Calculated properties

According to r²SCAN, hexagonal Y4Mg3 (P6/mmm) has a unscreened plasma energy of free electrons of 3.64 eV, a least unscreened plasma energy over polarisations of 2.94 eV, a lowest plasmon of 11.58 eV, a plasmonic quality −ε1/ε2 at 633 nm of 0.47, a sunlight absorbed by an opaque piece of 36 % and a daylight through a 10 nm film of 32 %. According to r²SCAN, cubic V3Fe (Pm-3n) has a unscreened plasma energy of free electrons of 2.62 eV, a lowest plasmon of 11.19 eV, a plasmonic quality −ε1/ε2 at 633 nm of 0.30, a sunlight absorbed by an opaque piece of 32 %, a daylight through a 10 nm film of 13 % and a mean interband ε2 from 800 to 2500 nm of 76. At the r²SCAN level, tetragonal MnNi3Zn2 (P4/mmm) shows a unscreened plasma energy of free electrons of 5.84 eV, a least unscreened plasma energy over polarisations of 5.70 eV, a lowest plasmon of 14.22 eV, a plasmonic quality −ε1/ε2 at 633 nm of 0.38, a sunlight absorbed by an opaque piece of 39 % and a daylight through a 10 nm film of 32 %. According to r²SCAN, Zr3P2 (Pnma) has a unscreened plasma energy of free electrons of 2.25 eV, a least unscreened plasma energy over polarisations of 1.88 eV, a lowest plasmon of 18.56 eV, a sunlight absorbed by an opaque piece of 47 %, a daylight through a 10 nm film of 30 % and a width of hyperbolic range of 0.00 eV. At the r²SCAN level, hexagonal RhZnIn2 (P63/mmc) shows a unscreened plasma energy of free electrons of 5.14 eV, a least unscreened plasma energy over polarisations of 3.80 eV, a lowest plasmon of 12.90 eV, a sunlight absorbed by an opaque piece of 46 %, a daylight through a 10 nm film of 23 % and a width of hyperbolic range of 0.00 eV. According to r²SCAN, cubic Pd3TlH (Pm-3m) has a unscreened plasma energy of free electrons of 2.72 eV, an interband onset of 0.71 eV, a plasmonic quality −ε1/ε2 at 633 nm of 0.47, a sunlight absorbed by an opaque piece of 38 %, a daylight through a 10 nm film of 16 % and a mean interband ε2 from 800 to 2500 nm of 17. According to r²SCAN, hexagonal NiPt5 (P-62m) has a unscreened plasma energy of free electrons of 5.59 eV, a least unscreened plasma energy over polarisations of 4.71 eV, a plasmonic quality −ε1/ε2 at 633 nm of 0.74, a sunlight absorbed by an opaque piece of 26 %, a daylight through a 10 nm film of 21 % and a width of hyperbolic range of 0.00 eV. At the r²SCAN level, Zr4AlN2 (Cmcm) shows a unscreened plasma energy of free electrons of 3.27 eV, a least unscreened plasma energy over polarisations of 2.18 eV, a lowest plasmon of 15.66 eV, a sunlight absorbed by an opaque piece of 46 %, a daylight through a 10 nm film of 27 % and a width of hyperbolic range of 0.00 eV. According to r²SCAN, Y2Pt4InSn3 (P-4m2) has a unscreened plasma energy of free electrons of 4.81 eV, a least unscreened plasma energy over polarisations of 4.13 eV, a lowest plasmon of 13.81 eV, a plasmonic quality −ε1/ε2 at 633 nm of 0.19, a sunlight absorbed by an opaque piece of 42 % and a daylight through a 10 nm film of 38 %. At the r²SCAN level, HfAuZn (P63/mmc) shows a unscreened plasma energy of free electrons of 4.93 eV, a least unscreened plasma energy over polarisations of 4.15 eV, a lowest plasmon of 13.19 eV, a sunlight absorbed by an opaque piece of 43 %, a daylight through a 10 nm film of 26 % and a width of hyperbolic range of 0.00 eV. According to r²SCAN, BaPdZnGe2 (I-4m2) has a unscreened plasma energy of free electrons of 4.79 eV, a least unscreened plasma energy over polarisations of 4.60 eV, a lowest plasmon of 10.92 eV, a sunlight absorbed by an opaque piece of 47 %, a daylight through a 10 nm film of 27 % and a width of hyperbolic range of 0.00 eV. According to r²SCAN, Ca2Pt3Si (R-3m) has a unscreened plasma energy of free electrons of 4.95 eV, a least unscreened plasma energy over polarisations of 4.03 eV, a lowest plasmon of 12.89 eV, a plasmonic quality −ε1/ε2 at 633 nm of 0.54, a sunlight absorbed by an opaque piece of 35 % and a daylight through a 10 nm film of 30 %. At the r²SCAN level, tetragonal CrAu8 (I4/mmm) shows a unscreened plasma energy of free electrons of 6.08 eV, a least unscreened plasma energy over polarisations of 6.01 eV, a plasmonic quality −ε1/ε2 at 633 nm of 1.2, a sunlight absorbed by an opaque piece of 28 %, a daylight through a 10 nm film of 40 % and a width of hyperbolic range of 0.00 eV. At the r²SCAN level, La3IrGa3Sn2 (P-62m) shows a unscreened plasma energy of free electrons of 2.73 eV, a least unscreened plasma energy over polarisations of 2.49 eV, a lowest plasmon of 13.34 eV, a sunlight absorbed by an opaque piece of 47 %, a daylight through a 10 nm film of 22 % and a width of hyperbolic range of 0.00 eV.